Simulation summary

| Crystal | Symmetry | Theory | Result |
|---|---|---|---|
| Co3Ni2 | R-3m, no. 166 | r2SCAN meta-GGA | volume of the conventional unit cell (hexagonal axes, 15 atoms) 159.8 Å³; volume per atom 10.65 Å³ |
| Hf3Zr2S10 | C2/m, no. 12 | PET-MAD-S 1.6+D3(BJ) (machine-learned potential) | cell volume V 674.7 Å³; number of atoms in the cell 30 |
| Pb2GaSbO6 | P4/mmm | r2SCAN meta-GGA | cell volume 125.2 Å³; number of formula units Z 1; volume per atom 12.52 Å³ |
| MnVBi2 | P-3m1 | SevenNet-0 (machine-learned potential) | unit cell volume (4 atoms) 92.10 Å³ |
| rock-salt CaTe | Fm-3m | HSEsol | unit cell volume 252.3 Å³; number of atoms in the cell 8; volume per atom 31.54 Å³ |
| Ge2SnSi5 | Cm, no. 8 | MACE-MPA-0 (machine-learned potential) | unit cell volume 384.7 Å³; number of formula units Z 2 |
| Ta3IrRh2 | P4/mmm, no. 123 | GGA-PBEsol | unit-cell volume 92.76 Å³; number of formula units Z 1 |
| Ag3SnGe4P6 | I-42m | r2SCAN meta-GGA | unit cell volume 1158 Å³; number of formula units Z 4 |
| Al2PAs | Cm, no. 8 | GGA-PBEsol | unit cell volume 346.4 Å³; number of formula units Z 4 |
| Ga4AlSb5 | Cm, no. 8 | r2SCAN meta-GGA | cell volume V 580.0 Å³; number of atoms in the cell 20 |
| antiperovskite Ca3SnO | Pm-3m | SevenNet-0 (machine-learned potential) | volume of the unit cell 113.5 Å³; number of formula units Z 1 |
| Nd4Ni7In8 | Cmmm, no. 65 | r2SCAN meta-GGA | conventional cell volume 1516 Å³; number of formula units Z 4; volume per atom 19.95 Å³ |
| La2Cu7AgSi4 | Cm | GGA-PBEsol | conventional cell volume (28 atoms) 438.4 Å³; volume per atom 15.66 Å³ |
| SrCaBi2O6 | R3, no. 146 | PBEsol+D3(BJ) | unit cell volume (hexagonal axes) 441.7 Å³; number of formula units Z 3 |
| CsNaIn2Si2 | P4mm, no. 99 | GAM | cell volume (6 atoms) 188.3 Å³; volume per atom 31.39 Å³ |
| ZrNb2Pd3Zn6 | Imm2, no. 44 | PET-MAD-S 1.6 (machine-learned potential) | unit cell volume 370.0 Å³; number of atoms in the cell 24 |
| 3R-niobium disulfide | - | DFT-LDA | unit-cell volume (hexagonal axes) 161.8 Å³; number of formula units Z 3; volume per atom 17.97 Å³ |
| SrCu2O3 | Cmmm, no. 65 | r²SCAN+U | cell volume 158.6 Å³; number of formula units Z 2 |
| Mn8Fe5Ni3 | P4/mmm, no. 123 | GGA-PBE | cell volume 186.4 Å³; number of formula units Z 1 |
| Co5Pd | P-3m1, no. 164 | N12 | cell volume (6 atoms) 67.85 Å³; volume per atom 11.31 Å³ |
| CuAl5 | Pmmm, no. 47 | GGA-PBEsol | unit cell volume 91.22 Å³; number of atoms in the cell 6; volume per atom 15.20 Å³ |
| YSc2F9 | P-3m1, no. 164 | PET-MAD-S 1.6+D3(BJ) (machine-learned potential) | unit-cell volume 211.3 Å³; number of formula units Z 1 |
| AuCu2Ag4In2 | Cm, no. 8 | DFT-LDA | unit-cell volume 289.0 Å³; number of atoms in the cell 18 |
| Ge3SiC2 | P3m1 | GFN1-xTB (tight binding) | unit cell volume (6 atoms) 104.2 Å³ |